Simulation summary

| crystal | symmetry | case | method | index of refraction n(λ → ∞) at the independent-particle level | Δn(ω→0) in the IPA |
|---|---|---|---|---|---|
| GaInSe4Zn | I-4 | gap: own, wavelength: 589, thickness: 500 | r²SCAN with independent particles and r²SCANh's gap, at long wavelengths | 2.57 | 0.025 |